Task: estimate the r2SCAN result for BeTa₂ (space group I4/mcm, no. 140).
Answer: bulk elastic modulus 197 GPa

Q: What does PBEsol give for GeMg₂O₄Zn (space group C2/m, no. 12)?
A: The bulk elastic modulus is 152 GPa.

Task: estimate the r2SCAN result for LiLu2BiO6 (space group P21/c).
Answer: bulk elastic modulus 84 GPa

Q: What does r2SCAN give for CuH₄Na₂O₄ (space group Pna2₁, no. 33)?
A: The bulk elastic modulus is 41 GPa.